At the GGA-PBEsol level, TiRhAl2 (space group P4/mmm) (fixed TiAgAl2 cell) shows a ρλ figure of merit for basal-plane transport of 9.538 10⁻¹⁶ Ω m² and a ρλ product along [001] of 18.31 10⁻¹⁶ Ω m².